Simulation summary

Crystal	Symmetry	Functional	Result
Ba2Ga2Al2Se7S	Cm	GGA-PBEsol	unit cell volume (28 atoms) 773.8 Å³
AgGaP2S6	C2	r²SCAN+D3(BJ)	unit cell volume (Z = 2) 406.7 Å³
W8Al3Ga	Immm	r²SCAN	unit cell volume 372.3 Å³; number of formula units Z 2
Ta2Nb9	C2/m	r²SCAN	unit cell volume (22 atoms) 395.8 Å³
D024 ZrPd3	P63/mmc	HSE	unit cell volume 254.6 Å³; number of formula units Z 4
YCu3Al2	Cmmm	PET-MAD-S 1.6 (machine-learned potential)	unit cell volume 188.0 Å³; number of atoms in the cell 12; volume per atom 15.67 Å³
BiSbS3	R3m	PBEsol+D3	unit cell volume (hexagonal axes, 15 atoms) 357.8 Å³
CrOF	Pca21	r²SCAN+rVV10	volume of the conventional unit cell (Z = 4) 122.6 Å³